Computed values

CrNbS5 (space group P21/m, monoclinic) by r2SCAN+rVV10 => exfoliation energy 26.3 meV/Å², exfoliation energy 63 meV/atom, layer states at Fermi level 0.33 per eV per atom, layer work function 5.20 eV, layer net moment 2.57 μB per formula unit
ordered Ba0.5Sr0.5RhSi (space group P4mm, tetragonal) by r2SCAN+rVV10 => exfoliation energy 46.2 meV/Å², exfoliation energy 128 meV/atom, layer states at Fermi level 0.81 per eV per atom, layer step in vacuum level 0.21 eV, layer thickness between outermost nuclei 5.50 Å
Zn3TeSe2O4 (space group P21/c) by r2SCAN+rVV10 => exfoliation energy 33.6 meV/Å²
Nb2SiS4F3 (space group R3m, rhombohedral) by vdW-DF3-opt2 => exfoliation energy 7.3 meV/Å²
Ba2Ni2In (space group R-3m, rhombohedral) by r2SCAN+rVV10 => exfoliation energy 33.9 meV/Å², exfoliation energy 115 meV/atom, exfoliation energy from a better stacking 36.0 meV/Å²
SnGe2TeSe2 (space group Cmc21, orthorhombic) by r2SCAN+rVV10 => exfoliation energy 27.4 meV/Å², exfoliation energy 86 meV/atom, exfoliation energy without relaxing the layer 33.6 meV/Å²
manganese phosphorus trisulfide (space group R-3, rhombohedral) by r2SCAN+rVV10 => exfoliation energy 16.4 meV/Å², exfoliation energy 52 meV/atom, layer ionisation energy 6.20 eV, layer electron affinity 4.13 eV, layer thickness between outermost nuclei 3.24 Å
AgNb2Se4S2 (space group C2/m) by r2SCAN+rVV10 => exfoliation energy 22.7 meV/Å², exfoliation energy 82 meV/atom, layer states at Fermi level 0.51 per eV per atom, layer work function 5.52 eV, layer thickness between outermost nuclei 3.63 Å
tantalum triselenide (space group P21/m, monoclinic) by r2SCAN+rVV10 => exfoliation energy 24.4 meV/Å², exfoliation energy without the dispersion term 5.55 meV/Å²
Pa2CCl2 (space group R-3m, rhombohedral) by r2SCAN+rVV10 => exfoliation energy 18.1 meV/Å², exfoliation energy 41 meV/atom, layer states at Fermi level 0.41 per eV per atom, layer work function 4.23 eV, layer thickness between outermost nuclei 6.57 Å
Ta2IrSe6 (space group C2/m, monoclinic) by r2SCAN+rVV10 => exfoliation energy 21.3 meV/Å², exfoliation energy 74 meV/atom, layer states at Fermi level 0.16 per eV per atom, layer work function 4.40 eV, layer thickness between outermost nuclei 3.38 Å
YSiI (space group P-3m1, trigonal) by r2SCAN+rVV10 => exfoliation energy 15.18 meV/Å²